First-principles data

Sc6Ru5Cu in Immm by r²SCAN -> elastic stiffness C11 217 GPa, elastic stiffness C12 88.3 GPa, elastic stiffness C13 117 GPa, elastic stiffness C22 239 GPa, elastic stiffness C23 90.7 GPa, elastic stiffness C33 219 GPa
ZnIn2CrO6 in P1 by r2SCAN+U -> elastic stiffness C11 304 GPa, elastic stiffness C12 149 GPa, elastic stiffness C13 92.4 GPa, elastic stiffness C22 276 GPa, elastic stiffness C23 85.0 GPa, elastic stiffness C33 193 GPa
Na2Re3S6 in C2/c by r²SCAN -> elastic stiffness C46 -0.2 GPa
PdGeTe4 in P2/m by r2SCAN+rVV10 -> elastic stiffness C11 81.2 GPa, elastic stiffness C12 51.6 GPa, elastic stiffness C13 49.7 GPa, elastic stiffness C22 115 GPa, elastic stiffness C23 40.5 GPa, elastic stiffness C33 113 GPa
NaLa2OsO6 in P2_1/c by r²SCAN -> elastic stiffness C46 -0.8 GPa
GaWMoO6 in Pc by r2SCAN+U -> elastic stiffness C11 314 GPa, elastic stiffness C12 210 GPa, elastic stiffness C13 182 GPa, elastic stiffness C22 311 GPa, elastic stiffness C23 181 GPa, elastic stiffness C33 403 GPa
Mg4Zn3Ga4 in P2/m by r²SCAN -> elastic stiffness C44 10.7 GPa, elastic stiffness C55 25.0 GPa, elastic stiffness C66 19.4 GPa, elastic stiffness C15 -0.9 GPa, elastic stiffness C25 -0.1 GPa, elastic stiffness C35 0.2 GPa
ordered YZn2Ga1.5Al0.5 in P-4m2 by r²SCAN -> elastic stiffness C11 156 GPa, elastic stiffness C12 44.0 GPa, elastic stiffness C13 60.5 GPa, elastic stiffness C33 153 GPa, elastic stiffness C44 63.4 GPa, elastic stiffness C66 56.4 GPa
CsHoZnSe3 in Cmcm by r2SCAN+rVV10 -> elastic stiffness C44 11.0 GPa, elastic stiffness C55 25.5 GPa, elastic stiffness C66 17.9 GPa
KSrAs in Pnma by r2SCAN+rVV10 -> elastic stiffness C44 15.3 GPa, elastic stiffness C55 16.3 GPa, elastic stiffness C66 15.8 GPa
CaAl2Si2O8 in P21 by r²SCAN -> elastic stiffness C11 104 GPa, elastic stiffness C12 56.4 GPa, elastic stiffness C13 44.1 GPa, elastic stiffness C22 140 GPa, elastic stiffness C23 51.9 GPa, elastic stiffness C33 157 GPa
Nb2Cr3B4 in P21/c by r²SCAN -> elastic stiffness C44 216 GPa, elastic stiffness C55 216 GPa, elastic stiffness C66 249 GPa, elastic stiffness C15 -9.2 GPa, elastic stiffness C25 9.3 GPa, elastic stiffness C35 -14.1 GPa
Sn2AsP in R3m by r2SCAN+rVV10 (remark: elastically unstable) -> elastic stiffness C11 78.7 GPa, elastic stiffness C12 21.5 GPa, elastic stiffness C13 4.3 GPa, elastic stiffness C33 22.4 GPa, elastic stiffness C44 -6.2 GPa, elastic stiffness C14 1.4 GPa
Ca3Ni7Si2 in R-3m by r²SCAN -> elastic stiffness C11 166 GPa, elastic stiffness C12 65.5 GPa, elastic stiffness C13 77.0 GPa, elastic stiffness C33 210 GPa, elastic stiffness C44 53.4 GPa, elastic stiffness C14 13.1 GPa
Sr3Co2O5Cl2 in Imm2 by r2SCAN+U -> elastic stiffness C44 38.4 GPa, elastic stiffness C55 77.0 GPa, elastic stiffness C66 42.9 GPa
MgHfO3 in Pnma by r²SCAN -> elastic stiffness C11 355 GPa, elastic stiffness C12 102 GPa, elastic stiffness C13 116 GPa, elastic stiffness C22 327 GPa, elastic stiffness C23 101 GPa, elastic stiffness C33 306 GPa
Sn2B2O5 in P1 by r²SCAN -> elastic stiffness C24 -1.7 GPa, elastic stiffness C25 2.3 GPa, elastic stiffness C26 -13.5 GPa, elastic stiffness C34 7.7 GPa, elastic stiffness C35 18.3 GPa, elastic stiffness C36 -6.6 GPa
C8H9IO2 in Cmc2_1 by r2SCAN+rVV10 -> elastic stiffness C44 9.0 GPa, elastic stiffness C55 5.7 GPa, elastic stiffness C66 2.0 GPa
Fe7C3 in P63mc by r²SCAN -> elastic stiffness C11 400 GPa, elastic stiffness C12 194 GPa, elastic stiffness C13 165 GPa, elastic stiffness C33 364 GPa, elastic stiffness C44 87.3 GPa
V4Al41 in F-43m by r²SCAN -> elastic stiffness C11 138 GPa, elastic stiffness C12 75.3 GPa, elastic stiffness C44 69.6 GPa
CoNiCu in P4/nmm by r²SCAN -> elastic stiffness C11 339 GPa, elastic stiffness C12 97.4 GPa, elastic stiffness C13 167 GPa, elastic stiffness C33 259 GPa, elastic stiffness C44 128 GPa, elastic stiffness C66 49.7 GPa
Ca2HfSnO6 in P21/c by r²SCAN -> elastic stiffness C11 276 GPa, elastic stiffness C12 124 GPa, elastic stiffness C13 95.2 GPa, elastic stiffness C22 315 GPa, elastic stiffness C23 97.5 GPa, elastic stiffness C33 304 GPa
SrV6O11 in Cc by r2SCAN+U -> elastic stiffness C11 316 GPa, elastic stiffness C12 148 GPa, elastic stiffness C13 118 GPa, elastic stiffness C22 333 GPa, elastic stiffness C23 120 GPa, elastic stiffness C33 306 GPa
Mg3Rh2Zn4 in C2/m by r²SCAN -> elastic stiffness C46 1.8 GPa
NaZn(OH)3·3H2O in P-1 by r2SCAN+rVV10 -> elastic stiffness C45 0.5 GPa, elastic stiffness C46 1.2 GPa, elastic stiffness C56 -2.1 GPa
ScNi4In8 in I4/mmm by r²SCAN -> elastic stiffness C11 170 GPa, elastic stiffness C12 79.9 GPa, elastic stiffness C13 61.1 GPa, elastic stiffness C33 151 GPa, elastic stiffness C44 33.2 GPa, elastic stiffness C66 45.6 GPa
CuInZrS3 in Cmcm by r²SCAN -> elastic stiffness C11 115 GPa, elastic stiffness C12 20.0 GPa, elastic stiffness C13 15.3 GPa, elastic stiffness C22 54.1 GPa, elastic stiffness C23 15.3 GPa, elastic stiffness C33 140 GPa
Sc6GaTe2 in P-62m by r²SCAN -> elastic stiffness C11 137 GPa, elastic stiffness C12 51.8 GPa, elastic stiffness C13 43.1 GPa, elastic stiffness C33 118 GPa, elastic stiffness C44 54.6 GPa
TiP-type ZrAs in P6_3/mmc by r²SCAN -> elastic stiffness C11 187 GPa, elastic stiffness C12 86.5 GPa, elastic stiffness C13 94.7 GPa, elastic stiffness C33 217 GPa, elastic stiffness C44 114 GPa
YMo2SbO9 in C2/c by r²SCAN -> elastic stiffness C46 -0.3 GPa
AgCu3In4Te8 in P1 by r2SCAN+rVV10 -> elastic stiffness C44 17.1 GPa, elastic stiffness C55 26.9 GPa, elastic stiffness C66 26.7 GPa, elastic stiffness C14 0.0 GPa, elastic stiffness C15 0.1 GPa, elastic stiffness C16 -0.1 GPa
RuCu3Al4 in P4/mmm by r²SCAN -> elastic stiffness C11 275 GPa, elastic stiffness C12 51.9 GPa, elastic stiffness C13 139 GPa, elastic stiffness C33 193 GPa, elastic stiffness C44 116 GPa, elastic stiffness C66 25.3 GPa